Computed values

Compound & Space group & Case & Theory & Remark & Result \\
\hline
Y_Ti at the TiSi(101)/Si(001) interface & - & 0.84·10¹⁴ at./cm² & r2SCAN meta-GGA & another sort of site lies lower; an idealized interface; this method failed its lab check & E(solute at interface) − E(solute in bulk TiSi) -0.35 eV; electron barrier change due to interface doping, Φ$_{Bn}$(doped) − Φ$_{Bn}$(clean) -0.03 eV \\
RhPdAs & P-62m, hexagonal & - & r2SCAN meta-GGA & - & minimum rhodium–arsenic bond distance d$_{min}$ 2.41 Å; minimum palladium–arsenic bond distance d$_{min}$ 2.56 Å \\
RbThS2F & P21/m & - & r2SCAN+rVV10 & - & hull distance 45 meV per atom; cohesive energy of the solid 5.46 eV per atom; calculated density 4.67 g cm⁻³; ΔH$_{f}$ (incl. SOC) -2.612 eV per atom \\
Mg5Sc3 & Cmmm & - & DFT (PBEsol) & - & lowest zone-centre optic mode frequency (negative when imaginary) 78.64 1/cm \\
TiBi & P4/nmm, tetragonal & - & r2SCAN+rVV10 & - & N(E$_{F}$) including spin-orbit coupling 0.72 per eV per atom \\
Ni$_{2}$Pt$_{3}$Ag & P-3m1, trigonal & - & r2SCAN meta-GGA & - & N(E$_{F}$) 0.62 per eV per atom \\
Cs$_{2}$Li$_{2}$CoO$_{4}$ & P-1, triclinic & - & r2SCAN+U & - & average electron effective mass 42.00 mₑ \\
Sr$_{3}$La(CN$_{2}$)$_{2}$F$_{5}$ & Cm, monoclinic & - & r2SCAN meta-GGA & - & incompressibility 83 GPa \\
Ag$_{2}$ZnSnS$_{4}$(001) covered by ZnSe(100) & - & - & r2SCAN+rVV10 & - & work per unit area to separate the interface into two free surfaces 1.08 J/m2; minimum interfacial distance 2.44 Å; interface dipole Δ 1.05 eV \\
zirconium diphosphide & Pnma, orthorhombic & (100) surface, outermost layer 2 P, subsurface Zr & r2SCAN meta-GGA & - & mean of the two principal surface stresses (tension positive) 0.7 N/m \\
Ca3Si8P14 & P21/c & S on P's site, site 4e at 0.41 0.1 0.29 & r2SCAN with HSE06 band edges & further charges may be stable & zero-phonon line for hole capture in charge state -1 0.97 eV; Franck-Condon shift d$_{FC}$ for capture of a hole by a center of charge -1 0.43 eV; average phonon energy ⟨ħω⟩ for hole trapping at a defect of charge -1 29 meV; lower bound on the HR factor for hole capture at charge -1 14.8; classical activation barrier to radiationless hole capture at a centre of charge -1 0.17 eV; photoluminescence peak energy for radiative recombination of a valence-band hole with the defect in charge state -1 0.54 eV \\
Hf$_{3}$Fe$_{2}$In$_{3}$ & P-62m, hexagonal & - & r2SCAN meta-GGA & - & magnetization M 0.3 μB per atom \\
La$_{2}$Mn$_{3}$ZnGe$_{4}$ & P-4m2, tetragonal & - & DFT-LDA & - & D(E) averaged from about 0.4 eV below to about 0.4 eV above E$_{F}$ 0.623 states/eV per atom; near-E$_{F}$ spin polarization -24.35 %; maximum local spin moment 3.556 μ_B \\
AgAlSe$_{2}$(103)/CuAlTe$_{2}$(103), lattice match 3 & - & - & r2SCAN+rVV10 with HSE06 band edges & not checked against measurements & VBO (AgAlSe$_{2}$ − CuAlTe$_{2}$) -0.98 eV; CBO (AgAlSe$_{2}$ − CuAlTe$_{2}$) -0.78 eV \\
La$_{2}$SnO$_{5}$ & Pbam, orthorhombic & gallium substitutional on tin, 1/4 substitution & TASK & - & net spin magnetization integrated over the cell 1 μ_B; maximum local spin moment 0.215 μ_B \\
Ag$_{2}$Ta$_{4}$O$_{11}$ & R-3c, rhombohedral & silver self-interstitial & r2SCAN with HSE06 band edges & - & (−/+) charge transition level above the VBM 3.76 eV; (−/+) charge transition level below the CBM 0.37 eV \\